First-principles data

Crystal	Space group	System	Method	Remark	Result
LaCuSe2	P2_1/c	valence-band holes	r2SCAN + SOC	-	maximum power factor divided by relaxation time at 300 K 4.2 ×10¹⁰ W/(m K² s); maximum power factor divided by relaxation time at 600 K 13 ×10¹⁰ W/(m K² s); maximum power factor divided by relaxation time at 900 K 21 ×10¹⁰ W/(m K² s)
Na2TiCl6	P-3m1	-	PBEsol	-	hole effective mass m_h* harmonically averaged over directions 1.614 mₑ
LaPdAgAl2	P4/nmm	-	r2SCAN	-	free-carrier plasma energy without interband screening 4.48 eV; smallest principal value of unscreened ħω_p 3.44 eV; energy of the lowest plasmon mode 11.76 eV; −ε_1/ε_2 at 633 nm 0.52; solar absorptance α_s (opaque) 36 %; T_vis of a 10 nm film 34 %
Cu2SnO3	Imm2	-	r2SCAN + SOC	The undoped crystal's own electrons and holes change the coefficient by 10 μV/K or more up to 10²¹ per cm³ at 300 K, up to 10²¹ at 600 K and up to 10²¹ at 900 K, and the second set's often at heavier doping and lower temperature too. Those values, of which some even have their sign reversed, hang on the overlap, and on giving electrons and holes the same relaxation time. r2SCAN can close a real gap. HSE06 gives these bands no gap	thermoelectric power of the undoped crystal at 300 K -14 uV/K; thermoelectric power of the undoped crystal at 600 K -15 uV/K; thermoelectric power of the undoped crystal at 900 K -26 uV/K
Y3Ni7As4	C2/m	-	r2SCAN	-	plasma frequency 2.47 eV; v_F,rms 2.40 ×10⁵ m/s; interconnect figure of merit ρλ 21.5 ×10⁻¹⁶ Ω m²; ω_p,min 2.10 eV; plasma frequency along the direction where it is highest 3.00 eV; ρλ product along the best axis 14.7 ×10⁻¹⁶ Ω m²
Sb3AsS3	R-3m	+0.75% biaxial strain in the (0001) plane	r2SCAN+D3(BJ)	-	strain along the (0001) plane normal -1.090 %
Ca2Ti3O8	C2/m	at 300 K	r2SCAN	-	lattice thermal conductivity 3.1 W/mK; monoisotopic lattice thermal conductivity 3.1 W/mK; lattice thermal conductivity at a crystallite size of 100 nm 2.5 W/mK; phononic thermal diffusivity 1.2 mm²/s; volumetric heat capacity at constant volume 2.54 MJ/(m³ K); specific-heat-weighted anharmonic phonon linewidth in percent of frequency 7.2
LaZn9Al2	I4_1/amd	-	r2SCAN	-	imaginary part of the interband dielectric function at 3 eV 18; imaginary part of the interband dielectric function at 5 eV 4.4
zircon-type hafnium silicate	-	migration of the B interstitial, singly negative	RPA+ on HSE06's orbitals	this method missed its lab check	migration energy along the [0 1 0] direction 1.27 eV
Fe6Ge2P	P-62m	-	r2SCAN	-	volumetric mass density 7.88 g/cm^3
Sr2FeTaO6	Fm-3m	-	WC	doubtful: it includes the strain energy of another functional's geometry	formation enthalpy -2.7 eV atom⁻¹
Li2ScPuTe4	P2/m	-	r2SCAN+rVV10	-	m_e* along b 5.2 mₑ; electron effective mass in a direction tilted 8 degrees from the c axis 6.6 mₑ; m_n* at 8° to the bc-plane normal 18 mₑ
Dy3Fe2Si3	Cmcm	-	r2SCAN	-	V_zz at the Fe nucleus -2.76 ×10²¹ V/m²; η of the EFG at Fe 0.40
Ca12Be17O29	F-43m	-	r2SCAN	-	Pugh ratio (K/G) 1.71; longitudinal speed of sound 8.66 km s⁻¹; transverse elastic wave velocity v_t 4.97 km s⁻¹; average elastic wave velocity v_m 5.52 km s⁻¹; Debye temperature T_D 722 K; minimum lattice thermal conductivity 2.0 W/mK
ordered CdSn0.5Si0.5P2	I-4	Si vacancy (V_{Si})	r2SCAN with HSE06 band edges	-	PL band width W(300 K) for electron capture by the +1 state 0.23 eV
Sr2CaRuO6	P2_1/c	-	r2SCAN	-	plasma frequency 0.81 eV; v_F,rms 0.86 ×10⁵ m/s; interconnect figure of merit ρλ 69.6 ×10⁻¹⁶ Ω m²; ω_p,min 0.71 eV; plasma frequency along the direction where it is highest 0.91 eV; ρλ product along the best axis 59.5 ×10⁻¹⁶ Ω m²
CuTaS3	Pnma	-	r2SCAN	-	elastic stiffness constant C11 68.7 GPa; elastic stiffness constant C12 32.8 GPa; elastic stiffness constant C13 33.4 GPa; elastic stiffness constant C22 154 GPa; elastic stiffness constant C23 21.9 GPa; elastic stiffness constant C33 67.1 GPa
ZrTiN	C2/m	-	r2SCAN	-	elastic stiffness constant C44 98.0 GPa; elastic stiffness constant C55 63.3 GPa; elastic stiffness constant C66 99.2 GPa; elastic stiffness constant C25 -6.7 GPa; elastic stiffness constant C35 -41.3 GPa
Mg7Pd2Ga2(11-1) surface	C2/m	-	r2SCAN	-	workfunction 3.8 eV
NiIrO4(110) surface	Cmmm	top layer half a plane of Ni, then O	r2SCAN	-	Ni surface-atom displacement along the outward normal, referenced to the slab center -0.42 Å
LiZrPd	P4/nmm	-	r2SCAN	-	formation enthalpy -0.5 eV atom⁻¹
nickel pyrovanadate (Ni2V2O7)	P2_1/c	-	HSE06	-	high-frequency dielectric constant 4.45; refr. index 2.11; Δn 0.124; sub-bandgap reflectance 0.127; optical polarizability 16.0 Å³ per formula unit
Bi3InO7	C222_1	-	r2SCAN	-	a-axis electron effective mass 0.75 mₑ; effective electron mass in the c direction 2.1 mₑ; m_e* along b 5.4 mₑ
Fe3Ni2	Immm	-	r2SCAN	-	volume scaling exponent of the magnetic moment 0.52
ordered Ba0.75Ca0.25Zn	P4/mmm	-	r2SCAN	-	real part of the dielectric function at 633 nm -4.8; imaginary dielectric function ε_2(633 nm) 11
LaAlTeO6	P-31c	-	r2SCAN	-	r2SCAN gap without SOC 4.51 eV
Ta2TeSe2	P2_1/m	-	r2SCAN	-	imaginary part of the interband dielectric function at 3 eV 11; imaginary part of the interband dielectric function at 5 eV 10
NaAg2NiF6	P2_1/c	-	HSE06	-	computed band gap 0.0 eV
sodium lanthanum sulfate (NaLa(SO4)2)	P-1	-	r2SCAN	-	m_e* (DOS) 45 mₑ; CB effective density of states at 300 K 7.6e+21 cm^-3; spacing of the two lowest CBs 0.00 eV; effective hole mass 6.3 mₑ; m_h* (DOS) 8.6 mₑ; effective density of states at the valence band edge at 300 K 6.3e+20 cm^-3
ordered In0.4Ga0.6As0.8Sb0.2	R3m	-	PET-MAD-S 1.6 (machine-learned potential)	-	softest optical mode frequency at q = 0 (negative if unstable) 34.64 cm⁻¹
ordered V3Al0.5Ga0.5	Pm-3	1 + 1 superlattice	AM05	doubtful	total magnetic moment per atom 0.0 μB per atom
plumboselite (Pb3O2(SeO3))	Cmc21	-	r2SCAN+rVV10	-	rms displacement of Pb along the a axis at 298 K 0.111 Å; rms vibrational amplitude of Pb in the b direction at 298 K 0.109 Å; rms displacement of Pb along c at 298 K 0.111 Å; rms displacement of Se along the a axis at 298 K 0.099 Å; rms vibrational amplitude of Se in the b direction at 298 K 0.101 Å; rms displacement of Se along c at 298 K 0.098 Å